r²SCAN gives CaMg5 [Cmmm] a Fermi-level DOS projected onto Ca 3d orbitals (per eV per Ca atom) of 1.04.